First-principles data

| compound | space group | case | functional | remark | result | measured |
|---|---|---|---|---|---|---|
| rhombohedral ordered In₀.₅Al₀.₅N | R3m | - | HSE03 | - | calculated widest band gap in the vicinity of the Fermi level 1.472 eV; calculated HOMO-LUMO gap 1.472 eV | In0.5Al0.5N (alloy, wurtzite, P63mc): optical gap 2.56 eV (film, sputtered on sapphire, degenerate n-type 10^20-10^21 cm-3, Burstein-Moss shifted) |
| Nd2TiO5 | Pnma | at 300 K | r2SCAN | - | median velocity of phonons carrying heat along the worst-conducting direction 2.5 km s⁻¹; median relaxation time of heat-carrying phonons along the lowest-κ direction 26 ps | - |
| orthorhombic Si₂CN₄ (100)/cubic HfO₂ (110) | - | - | r2SCAN+rVV10 with HSE06 band edges | - | valence band offset (film relative to the substrate) 0.74 eV; conduction band offset (film relative to the substrate) 1.08 eV | - |
| LuOI | P4/nmm | holes | r2SCAN+SOC | - | thermopower S with 1e+18 carriers/cm³ at 600 K 749 uV/K; thermopower S with 1e+19 carriers/cm³ at 600 K 551 uV/K; thermopower S with 1e+20 carriers/cm³ at 600 K 356 uV/K; thermopower S with 1e+21 carriers/cm³ at 600 K 168 uV/K | - |
| orthorhombic MnAuInTe₃ | Pnma | - | r2SCAN+rVV10 | - | volume 27 A^3/atom | - |
| monoclinic CuHgZnF₆ | C2/c | - | r2SCAN+U | - | volume 13 A^3/atom | - |
| orthorhombic Nb₅B₄N₂ | Immm | - | r2SCAN | - | crystal density 7.68 g cm⁻³; E_compound − E_competing phases 21 meV per atom; cohesion energy 7.06 eV atom⁻¹; density of states at the Fermi level 0.21 per eV per atom | - |
| cubic Rb₂LiSbF₆ | Fm-3m | (210) surface | r2SCAN+rVV10 | - | surface energy 0.3 J/m² | - |
| tetragonal Ag₆GaSn | P4/mmm | - | r2SCAN | - | DOS at the Fermi level 0.31 per eV per atom | - |
| tetragonal Dy₂AlGe₂ | P4/mbm | - | r2SCAN | - | magnitude of the Ge quadrupole coupling constant 50.7 MHz; highest pure quadrupole resonance frequency of germanium 8.33 MHz | - |
| Ca3Au3Zn8 | Immm | - | r2SCAN | - | optical reflectivity R at 450 nm 63 %; optical reflectivity R at 550 nm 66 %; optical reflectivity R at 633 nm 70 %; optical reflectivity R at 650 nm 70 % | - |
| orthorhombic AgIn₄Sn | Fddd | 119Sn Mössbauer spectroscopy | r2SCAN | - | isomeric shift of Sn referred to CaSnO₃ or SnO₂ 2.69 mm/s; Sn quadrupole splitting 0.38 mm/s; principal EFG component Vzz at the Sn site -4.38 ×10²¹ V/m²; EFG asymmetry parameter η at the Sn site 0.49 | - |
| monoclinic NdTm₄OsTe₄ | Cm | - | r2SCAN+rVV10 | 4f moments left out; the magnetic order is undecided | maximum local moment m_max 0.05 μ_B; μ_0M_s 0.04 T; magnitude of the spin polarisation P at the Fermi energy 8 % | - |
| orthorhombic VCr₂Si | Ama2 | - | r2SCAN | - | single-crystal elastic constant C11 453 GPa; single-crystal elastic constant C12 80.6 GPa; single-crystal elastic constant C13 79.9 GPa; single-crystal elastic constant C22 396 GPa; single-crystal elastic constant C23 104 GPa; single-crystal elastic constant C33 400 GPa | - |
| hexagonal AgAu₃ | P6₃/mmc | - | r2SCAN | - | worst-axis resistivity scaling figure of merit ρ0 × λ 11.1 ×10⁻¹⁶ Ω m² | - |
| triclinic C₂₆H₂₀Mn₂N₄O₁₂P₂ | P-1 | - | r2SCAN+rVV10 shifted to the HSE06 gap | - | long-wavelength refractive index 1.76; electronic dielectric constant 3.09; refractive index at 589 nm 1.80; Δn (long-wavelength limit) 0.401; birefringence at 589 nm 0.455; Abbe no. 22 | - |
| orthorhombic Na₃IrO₄ | Cmmm | 193Ir Mössbauer spectroscopy | r2SCAN | - | Ir IS vs. Ir metal -0.04 mm/s | - |
| trigonal LiZrSe₂ | P-3m1 | +1.5% uniaxial strain along [0001] | HSE06 | - | near-Fermi-level density of states (DOS, window half-width ≈ 0.2 eV) 0.353 states/eV per atom; ⟨vF⟩ 5.930 10⁵ m/s; E_strain 1.212 meV per atom; axial stress under uniaxial loading (tensile positive) 1.254 GPa | - |
| CsMn2SnCl8 | P-3 | - | r2SCAN+U+rVV10 shifted to the HSE06 gap | - | long-wavelength refractive index 1.91; electronic dielectric constant 3.63; refractive index at 589 nm 2.12; Δn (long-wavelength limit) 0.037; birefringence at 589 nm 0.082; optical absorption edge at 1 μm⁻¹ (direct transitions only) 2.17 eV | - |
| interfacial phosphorus impurity on silicon lattice sites, TiN(111) on Si(111) | - | 1.95×10¹⁴ per cm² | HSE06 | an idealized interface; the same calculation in r2SCAN failed its lab check | energy on the substitutional site in the interior of Si relative to the main interface site 1.03 eV; energy change on moving the impurity from the main interface site to a substitutional site in the third atomic layer of Si 0.09 eV; energy with respect to the main interfacial site when replacing Si in the first atomic layer of silicon 0.00 eV | - |
| CaHfCl6 | P-31c | - | r2SCAN+rVV10 | - | average Bader charge of Ca 1.59 e; average Bader charge of Hf 2.50 e; average Bader charge of Cl -0.68 e | - |
| C3H9AsN6O4 | P-1 | - | r2SCAN+rVV10 | - | principal EFG component Vzz at the As site -7.47 ×10²¹ V/m²; EFG asymmetry parameter η at the As site 0.79; magnitude of the As quadrupole coupling constant 56.2 MHz; highest pure quadrupole resonance frequency of arsenic 30.9 MHz | - |
| C16H8N2 | P-1 | - | HSE06 | - | calculated E_gap 2.0 eV | - |
| monoclinic NpZrN₂Te | P2₁/m | - | r2SCAN | - | volume 20 A^3/atom | - |
| tetragonal Ca₂FeNi₃As₄ | P-4m2 | - | r2SCAN | - | G 42.4 GPa; modulus of elasticity 112 GPa; Poisson ratio 0.32; crystal density 6.16 g cm⁻³; inverse volume compressibility 102 GPa; universal elastic anisotropy (AU) 0.15 | - |
| hexagonal BN (0001) deposited on trigonal CaMg₂As₂ (0001) | - | - | r2SCAN+rVV10 | - | ideal work of separation 0.356 J/m²; shortest interfacial contact distance 2.88 angstrom; dipole potential step across the interface -0.893 eV | - |
| trigonal Ca₃Ni₂Rh₂As₄ | P-3m1 | - | r2SCAN | - | formation enthalpy -0.9 eV atom⁻¹ | - |
| ScTiAs | P4/nmm | (001) surface | r2SCAN | - | work function Φ 2.3 eV | - |
| Ta2Au2In | I4/mmm | - | HSE06 | - | formation enthalpy 0.0 eV atom⁻¹ | - |
| rhombohedral Zn₃Ga₂Se₆ | R3 | - | HSE06 | - | calculated E_gap 2.2 eV | - |
| CaCdSn | P-62m | electrons | HSE06+SOC | - | maximum power factor divided by relaxation time at 900 K with a Seebeck coefficient magnitude of at least 100 μV/K 66 ×10¹⁰ W/(m K² s) | - |
| trigonal Rb₆OSe₂ | P-3m1 | - | HSE06 | - | calculated minimum direct band gap 2.68 eV; calculated band gap with SOC 2.66 eV | - |